First-principles data

SiGe (R-3m) was studied in PW91, where its unit-cell volume (hexagonal axes) equals 265.4 Å³, its number of formula units Z equals 6 and its volume per atom equals 22.12 Å³. Within DFT (r2SCAN), MgTiGa2 (P4/mmm) is found to have a unit-cell volume (Z = 1) of 64.69 Å³ and a volume per atom of 16.17 Å³. NaLiVBiO6 (R3) was studied in DFT-PBEsol, where its unit cell volume (hexagonal axes, 30 atoms) equals 356.5 Å³ and its volume per atom equals 11.88 Å³. chalcopyrite MgSiN2 (I-42d) was studied in DFT-PBEsol, where its unit cell volume (Z = 4) equals 169.7 Å³ and its volume per atom equals 10.61 Å³. FeNiO2F2 (Pc) was studied in PBE+U, where its cell volume equals 132.7 Å³ and its number of formula units Z equals 2. Cu3VSeS3 (R3m) was studied in DFT-PBE, where its unit cell volume (hexagonal axes, 24 atoms) equals 495.2 Å³. Within DFT (r2SCAN), Ti8Bi9 (P4/nmm) is found to have a unit cell volume (34 atoms) of 787.1 Å³. HfRhSi (P-62m) was studied in DFT-PBE, where its volume of the conventional unit cell (9 atoms) equals 142.4 Å³. La2Zn17 (R-3m) was studied in DFT (r2SCAN), where its volume of the unit cell (hexagonal axes, 57 atoms) equals 928.0 Å³. Within DFT (r2SCAN), CuPdIn (C2/m) is found to have a volume of the unit cell of 188.6 Å³ and a number of atoms in the cell of 12. Within r²SCAN+D3(BJ), SbGaSe2Te (P3m1) is found to have a volume of the conventional unit cell of 391.1 Å³, a number of atoms in the cell of 15 and a volume per atom of 26.07 Å³. Within PET-OMat-S (machine-learned potential), ZrTiPt (I4mm) is found to have a cell volume (6 atoms) of 108.5 Å³. Within DFT (r2SCAN), ZrSi2O6 (C2/c) is found to have a unit cell volume of 462.2 Å³ and a number of formula units Z of 4. YIr2Si2 (I4/mmm) was studied in DFT-PBE, where its cell volume (Z = 2) equals 165.3 Å³. Hf2ZrS2Se4 (C2/m) was studied in rVV10, where its unit cell volume (18 atoms) equals 448.7 Å³. Cu2CdGeSe2S2 (P1) was studied in DFT-PBEsol, where its cell volume equals 167.8 Å³, its number of formula units Z equals 1 and its volume per atom equals 20.98 Å³. Within DFT (r2SCAN), Gd7Ir2Se2 (Imm2) is found to have a cell volume of 569.1 Å³, a number of atoms in the cell of 22 and a volume per atom of 25.87 Å³. Within SOGGA, FeIr2Rh2 (Cm) (remark: not the ground state) is found to have a unit cell volume of 131.9 Å³, a number of atoms in the cell of 10 and a volume per atom of 13.19 Å³. Within DFT-PBEsol, SrAuP (P-6m2) is found to have a conventional cell volume of 67.73 Å³ and a number of formula units Z of 1. Within DFT-PBEsol, ordered InP0.5Sb0.5 (P-4m2) is found to have a volume of the unit cell (4 atoms) of 119.2 Å³ and a volume per atom of 29.80 Å³. Within rMS-RPBEl, CaSn2Se3 (Immm) is found to have a volume of the conventional unit cell of 333.5 Å³ and a number of formula units Z of 2. TiMoN2 (R-3m) was studied in DFT-PBE, where its cell volume (hexagonal axes, Z = 3) equals 118.0 Å³. Within r²SCAN+rVV10, WCu3As4 (Cm) is found to have a volume of the unit cell (160 atoms) of 2648 Å³ and a volume per atom of 16.55 Å³. ordered Al0.5Ga0.5P (P-4m2) was studied in GFN1-xTB (tight binding), where its unit-cell volume (8 atoms) equals 175.7 Å³. Within DFT (r2SCAN), Nb5Te (Cmmm) is found to have a unit-cell volume of 222.0 Å³, a number of formula units Z of 2 and a volume per atom of 18.50 Å³. Ti6ZnGa (Pm-3) was studied in PET-OMat-S (machine-learned potential), where its volume of the unit cell (Z = 1) equals 130.0 Å³. Within DFT (r2SCAN), Fe8Co2Ge (C2/m) is found to have a volume of the conventional unit cell of 258.7 Å³ and a number of atoms in the cell of 22. Within SCAN+rVV10, CaLaSe2 (P4/mmm) is found to have a conventional cell volume of 108.7 Å³, a number of formula units Z of 1 and a volume per atom of 27.18 Å³. Within r²SCAN+U, Na3CuF6 (Ia-3) is found to have a cell volume V of 1026 Å³ and a number of atoms in the cell of 80. Tl4C2TeSe (R3m) was studied in PET-OMAD-S (machine-learned potential), where its unit cell volume (hexagonal axes) equals 1198 Å³ and its number of formula units Z equals 6. Within hybrid DFT (HSE06), wurtzite CdTe (P63mc) is found to have a conventional cell volume of 141.5 Å³ and a number of formula units Z of 2. D023-ZrGa3 (I4/mmm) was studied in DFT-PBEsol, where its unit-cell volume (Z = 4) equals 267.4 Å³.